First-principles data

When In2BSb3 (space group Imm2) is calculated with PBEsol, the volume of the unit cell (12 atoms) is 336.0 Å³.
We ran EAM (force field) on AgAl5 (space group P-3m1) and found that its cell volume is 99.75 Å³ and its number of atoms in the cell is 6.
We ran HSE06 on LiVMoO6 (space group P21/m) and found that its unit-cell volume is 212.0 Å³ and its number of atoms in the cell is 18.
When Al2TeS4 (space group C2/m) is calculated with SevenNet-l3i5+D3(BJ) (machine-learned potential) (remark: doubtful: it relaxed to a cell whose proportions differ from the given one's by over 8%), the cell volume V (14 atoms) is 312.6 Å³.
When ZnRuP2 (space group R3m) is calculated with PET-OMat-S (machine-learned potential), the volume of the conventional unit cell (hexagonal axes) is 229.5 Å³ and the number of formula units Z is 3.
We ran r²SCAN+D4 on ErPt2 (space group Fd-3m) and found that its unit cell volume is 435.6 Å³ and its number of atoms in the cell is 24.
When TaAs2 (space group C2/m) is calculated with PBEsol, the volume of the unit cell is 212.4 Å³, the number of atoms in the cell is 12 and the volume per atom is 17.70 Å³.
When AgCuAl3 (space group P3m1) is calculated with EAM (force field), the cell volume V is 85.82 Å³ and the number of formula units Z is 1.
We ran r2SCAN on Ag2PbS2Te (space group Imm2) and found that its volume of the unit cell is 337.6 Å³, its number of formula units Z is 2 and its volume per atom is 28.13 Å³.
When RbSb2 (space group Fd-3m) is calculated with PET-OMAD-S (machine-learned potential), the cell volume V (24 atoms) is 760.5 Å³.
We ran r2SCAN on LaRu2Si2 (space group I4/mmm) and found that its unit cell volume is 178.8 Å³ and its number of formula units Z is 2.
When MgHf2N3 (space group Cmmm) is calculated with r2SCAN, the unit-cell volume is 268.6 Å³ and the number of atoms in the cell is 24.
We ran HSE06 on thortveitite-type Cd2V2O7 and found that its cell volume V (Z = 2) is 311.7 Å³ and its volume per atom is 14.17 Å³.
We ran r²SCAN+rVV10 on Y3AsTe2Cl2 (space group Cmmm) and found that its cell volume V is 472.8 Å³, its number of formula units Z is 2 and its volume per atom is 29.55 Å³.
When FeCoPt (space group I4mm) is calculated with r2SCAN, the volume of the unit cell is 77.58 Å³ and the number of atoms in the cell is 6.
We ran r²SCAN+rVV10 on hcp Ar (space group P63/mmc) and found that its volume of the unit cell is 67.39 Å³ and its number of atoms in the cell is 2.